We ran r2SCAN+rVV10 on a (100)-oriented La6Ir2Te3Se surface (space group C2/m) (La-terminated, with TeSe beneath and, on the other side, Te-terminated, with LaIr beneath) and found that its mean surface energy is 0.71 J/m² and its mean tensile surface stress averaged over directions is 1.1 N/m.
When a (111)-oriented η-Nb3Fe3N surface (terminated by 3 Fe, with 3 Nb beneath and, on the other side, terminated by 3 Nb, with FeN3 beneath) is calculated with r2SCAN, the mean surface energy is 2.39 J/m² and the mean tensile surface stress averaged over directions is 2.5 N/m.